Simulation summary

formula	space group	system	functional	remark	result
Hg$_2$CdTe$_2$S	Cmc2$_1$	electron transport	HSE06 + spin-orbit coupling	-	thermoelectric power at 300 K and a carrier density of 1e+18 cm⁻³ -137 μV K⁻¹; thermoelectric power at 300 K and a carrier density of 1e+19 cm⁻³ -44 μV K⁻¹
D03 triiron silicide	-	uniaxial strain ε = -0.8% along [001]	HSE	doubtful; without LO-TO splitting	top zone-centre optical mode 300 1/cm
Nd$_4$N$_2$Se$_3$	C2/c	-	r²SCAN	-	electron effective mass m$_n$* (density of states) 1.7 m0; conduction-band effective DOS at 300 K 5.5e+19 cm⁻³; energy separation to the next conduction band 0.66 eV; hole mass 1.1 m0; hole density-of-states effective mass 2.3 m0; hole effective density of states (Nv) at 300 K 8.6e+19 cm⁻³
CdBe$_2$Se$_3$	Fdd2	-	r2SCAN+rVV10	-	density 5.02 g/cm³; decomposition energy (negative if stable) 47 meV/atom; E$_{coh}$ per atom 3.69 eV per atom
Sr$_2$Ni$_3$CuSi$_2$	P3m1	-	r²SCAN	-	bulk modulus B 83 GPa
kermesite (antimony oxysulfide)	-	point defect $\mathrm{Sn_{Sb}}$, lattice site 2i, frac. coords [0.33, 0.85, 0.59]	DD-RSH-CAM	further charges may be stable	(+1/−1) CTL above the VBM 0.83 eV; (+1/−1) CTL below the CBM 1.34 eV
ordered KSbS$_{0.5}$TeSe$_{0.5}$	P1	-	GGA-PBEsol	-	average electron effective mass 0.40 m0
CuMgCoO$_4$	Imma	300 K	r2SCAN+U	-	upper cut-off frequency enclosing 50% of the integrated spectral thermal conductivity κ(ω) for 100 nm grains 125 1/cm; upper cut-off frequency enclosing 90% of the integrated spectral thermal conductivity κ(ω) for 100 nm grains 308 1/cm
Li3YS3	R-3	-	r²SCAN	-	rigidity modulus 33 GPa; modulus of elasticity 80 GPa
FeSi-type TcSi	-	-	r²SCAN	-	optical dielectric constant (real part, 633 nm) 8.8; imaginary permittivity ε″ at 633 nm 20
BaAg(SeO$_3$)$_2$	C2/c	-	r²SCAN	-	mean Bader charge on silver atoms 0.99 e; mean Bader charge on barium atoms 1.71 e; mean Bader charge on selenium atoms 2.02 e; mean Bader charge on oxygen atoms -1.12 e
BiClTe/Bi$_2$Te$_3$ heterobilayer	-	-	r2SCAN+rVV10	-	interfacial binding energy (E$_b$) 12.4 meV/Å^2; interlayer spacing 3.65 Å; dipole-induced potential step at the interface -0.0192 eV
Sr2RuSbO6	P2_1/c	-	r²SCAN	-	magnitude of the Ru spin magnetic moment with spin-orbit coupling 0.63 μB
Ca3ZrSi2O9	P21/c	Ca on Zr's site	r2SCAN with HSE06 band edges	-	(−1/−2) CTL above the VBM 1.93 eV; (−1/−2) CTL below the CBM 4.40 eV
Ca$_4$V$_2$O$_9$	P-3c1	-	HSE	-	calculated E$_{gap}$ 3.65 eV
lutetium oxide (Lu$_2$O$_3$)	R-3c	300 K	r²SCAN	-	ω at 50% κ$_{ph}$ accumulation 49 1/cm; ω at 90% κ$_{ph}$ accumulation 135 1/cm
meyerhofferite (CaB$_3$O$_3$(OH)$_5$·H$_2$O)	-	(212) slab, top layer H, then OH (out of BO$_3$H$_3$), CaOH$_2$ (out of CaBO$_3$H$_2$), half a layer of O, H, half a layer of O, BO$_2$ (out of CaBO$_3$H$_2$), BO, BO$_3$H$_3$, 2 H, BO$_2$H$_2$ (out of BO$_3$H$_3$), BO, CaBO$_3$H$_2$, 2 O and H	r2SCAN+rVV10	-	E$_{SS}$ − E$_V$ (filled surface states) 0.24 eV; directionally averaged tensile surface stress 0.2 N/m
Au$_4$InSb$_2$	P-1	-	r²SCAN	-	N(E$_F$) with SOC 0.36 per eV per atom
R-3m CuCrO2(01-12) on Pm-3m KMgH3(110)	-	-	r2SCAN+rVV10 with HSE06 band edges	-	valence band step from KMgH$_3$ to CuCrO$_2$ 0.85 eV; conduction band step from KMgH$_3$ to CuCrO$_2$ 0.49 eV
TaFeCoNi	Pmmm	-	r²SCAN	-	rigidity modulus 115 GPa; modulus of elasticity 295 GPa; Poisson coefficient 0.28; density 12.1 g/cm³; bulk modulus under hydrostatic loading 226 GPa; universal anisotropy index (5G_V/G$_R$ + K$_V$/K$_R$ − 6) 1.0
Ni$_2$RuInC	P4/mmm	-	r²SCAN	-	optical dielectric constant (real part, 633 nm) 1.2; imaginary permittivity ε″ at 633 nm 18
ZnSe$_2$ (110)/RbHoO$_2$ (0001) heterointerface	-	-	r2SCAN+rVV10 with HSE06 band edges	4f levels left out	valence band step from RbHoO$_2$ to ZnSe$_2$ 0.48 eV; conduction band step from RbHoO$_2$ to ZnSe$_2$ -2.93 eV
La2YScSe6	P21/c	at 300 K	r2SCAN+rVV10	-	upper cut-off frequency enclosing 50% of the integrated spectral thermal conductivity κ(ω) for 100 nm grains 55 1/cm; upper cut-off frequency enclosing 90% of the integrated spectral thermal conductivity κ(ω) for 100 nm grains 173 1/cm
LaAl(BO3)2	R-3	at 300 K	r²SCAN	-	ω at 50% κ$_{ph}$ accumulation 71 1/cm; ω at 90% κ$_{ph}$ accumulation 325 1/cm
MgPH	C2	-	r2SCAN shifted to the HSE06 gap	-	RI (long-wavelength limit) 2.34; ion-clamped dielectric constant 5.49; refractive index at 589 nm 2.51; zero-frequency electronic birefringence Δn(0) 0.064; Δn(589 nm) 0.073; Abbe no. 11
amorphous Si$_{27}$Te$_{73}$	-	-	r2SCAN with HSE06's shift	a learned potential made the glass; this method failed a lab check: Tauc gap, between like materials	calculated optical gap E$_{opt}$ from Tauc extrapolation 1.075 eV
Mn3Fe3Si2	R3m	(0001) surface	r²SCAN	-	surface energy γ 2.36 J/m2
Ba$_2$AgAl$_3$	Cm	-	r²SCAN	-	bulk modulus B 34 GPa
FeRuGe	Pnma	-	r²SCAN	-	maximum local magnetic moment 2.98 μB; saturation magnetization 0.94 T; magnitude of the spin polarization at the Fermi level 8 %; energy by which FM order is favored over the best competing order 52 meV per magnetic atom
Cu$_3$NbTe$_3$Se	R3m	-	HSE	-	ion-clamped dielectric constant 7.94; index of refraction 2.82; optical birefringence 0.112; sub-bandgap reflectance 0.227; electronic polarisability 33.1 Å³ per formula unit
La$_2$YBiTe$_2$	Imm2	uniaxial strain ε = -1.2% along [001]	r²SCAN	-	calculated E$_{gap}$ 0.00 eV
FeV2O6	P1	-	r2SCAN+U	-	total magnetic moment per atom 0.00 μB per atom